Simulation summary

| formula | space group | theory | result |
|---|---|---|---|
| Cu5LiF12 | No. 65 | r2SCAN | Cu 3d partial density of states at the Fermi level per eV per Cu atom 0.76; F 2p partial density of states at the Fermi level per eV per F atom 0.10 |
| LaNiRhGaSn | P4/nmm | r2SCAN | La 5d partial density of states at the Fermi level per eV per La atom 0.90; La 4f partial density of states at the Fermi level per eV per La atom 0.089; Ni 3d partial density of states at the Fermi level per eV per Ni atom 0.57; Rh 4d partial density of states at the Fermi level per eV per Rh atom 0.41; Ga 4s partial density of states at the Fermi level per eV per Ga atom 0.029; Ga 4p partial density of states at the Fermi level per eV per Ga atom 0.66 |
| YbHgO2 | R-3m | r2SCAN | Yb 5d partial density of states at the Fermi level per eV per Yb atom 0.074; Yb 4f partial density of states at the Fermi level per eV per Yb atom 0.44; Hg 5d partial density of states at the Fermi level per eV per Hg atom 0.074; O 2p partial density of states at the Fermi level per eV per O atom 0.21 |
| AlNiTa2 | No. 99 | r2SCAN | Ta 5d partial density of states at the Fermi level per eV per Ta atom 0.68; Ni 3d partial density of states at the Fermi level per eV per Ni atom 0.48; Al 3p partial density of states at the Fermi level per eV per Al atom 0.14 |
| Ga2InLa5 | No. 140 | r2SCAN | La 5d partial density of states at the Fermi level per eV per La atom 1.08; La 4f partial density of states at the Fermi level per eV per La atom 0.10; In 5s partial density of states at the Fermi level per eV per In atom 0.022; In 5p partial density of states at the Fermi level per eV per In atom 0.30; Ga 4s partial density of states at the Fermi level per eV per Ga atom 0.033; Ga 4p partial density of states at the Fermi level per eV per Ga atom 0.48 |
| Ru2FeV3 | No. 65 | r2SCAN | V 3d partial density of states at the Fermi level per eV per V atom 1.06; Fe 3d partial density of states at the Fermi level per eV per Fe atom 0.32; Ru 4d partial density of states at the Fermi level per eV per Ru atom 0.38 |
| Sn2Au2Mg5 | No. 64 | r2SCAN | Au 5d partial density of states at the Fermi level per eV per Au atom 0.032; Sn 5s partial density of states at the Fermi level per eV per Sn atom 0.039; Sn 5p partial density of states at the Fermi level per eV per Sn atom 0.64 |
| Zn4Sr3Si4 | No. 71 | r2SCAN | Sr 4d partial density of states at the Fermi level per eV per Sr atom 0.46; Zn 3d partial density of states at the Fermi level per eV per Zn atom 0.010; Si 3p partial density of states at the Fermi level per eV per Si atom 0.26 |